First-principles data

CHGNet 0.3.0 (machine-learned potential) gives WP (space group P-6m2) a unit cell volume (2 atoms) of 28.90 Å³ and a volume per atom of 14.45 Å³.
GGA-PBE gives CsTa3O6(SeO3)2 (space group P-3m1) a volume of the unit cell of 298.3 Å³, a number of atoms in the cell of 18 and a volume per atom of 16.57 Å³.
MS1 gives Bi3Sc4Te (space group Cmmm, #65) a conventional cell volume of 427.0 Å³ and a number of atoms in the cell of 16.
HSE06+D3(BJ) predicts that YHBrI (space group R3m) has a unit-cell volume (hexagonal axes) of 276.7 Å³ and a number of formula units Z of 3.
PET-OMat-S (machine-learned potential) predicts that HfTiInAl (space group P4mm) has a unit cell volume of 76.07 Å³ and a number of formula units Z of 1.
GGA-PBEsol gives Ru2TaTi (space group P4/mmm, #123) a volume of the unit cell of 59.08 Å³, a number of atoms in the cell of 4 and a volume per atom of 14.77 Å³.
r²SCAN predicts that Ag3Se4Ti (space group P-43m, #215) has a cell volume of 240.0 Å³, a number of atoms in the cell of 8 and a volume per atom of 30.00 Å³.
AM05 predicts that nickel phosphorus trisulfide (space group C2/m, #12) (remark: it relaxed far from the starting structure) has a volume of the unit cell (20 atoms) of 553.8 Å³.
r²SCAN predicts that S2TeZn3 (space group P3m1, #156) has a cell volume V of 134.4 Å³, a number of formula units Z of 1 and a volume per atom of 22.40 Å³.
r²SCAN gives Fe3Pd8 (space group C2/m, #12) a cell volume V of 315.5 Å³, a number of atoms in the cell of 22 and a volume per atom of 14.34 Å³.
PET-MAD-S 1.6+D3(BJ) (machine-learned potential) gives niobium phosphide (space group I4_1md, #109) a unit-cell volume (8 atoms) of 125.6 Å³.
r²SCAN predicts that Ca3ZnN4 (space group P4/mmm) has a unit cell volume (8 atoms) of 122.6 Å³ and a volume per atom of 15.32 Å³.